Simulation summary

Formula, Symmetry, Functional, SOC-corrected r2SCAN band gap [eV]
monoclinic Sr5Ga6O14, P2_1/c, r²SCAN with spin–orbit coupling, 3.69
monoclinic SnN2Se2, C2/m, r²SCAN with spin–orbit coupling, 1.05
Sr2MgH6, P-3m1, r²SCAN with spin–orbit coupling, 3.31
tetragonal Rb2HgGeO4, I-4, r²SCAN with spin–orbit coupling, 1.95
monoclinic Li2SrBr4, C2/m, r²SCAN with spin–orbit coupling, 5.19
rhombohedral K4La3ScS8, R-3m, r²SCAN with spin–orbit coupling, 2.53
orthorhombic RbLi6(BO3)2F, Pnma, r²SCAN with spin–orbit coupling, 5.12
rhombohedral FrAuH2, R-3m, r²SCAN with spin–orbit coupling, 3.45
Ba3Ta2S8, P2/m, r²SCAN with spin–orbit coupling, 0.92
Ca2CdSnCl8, P2/m, r²SCAN with spin–orbit coupling, 3.58
tetragonal Rb2SiCl5F, I4mm, r²SCAN with spin–orbit coupling, 4.14
hexagonal W2MoTe6, P-6m2, r²SCAN with spin–orbit coupling, 0.68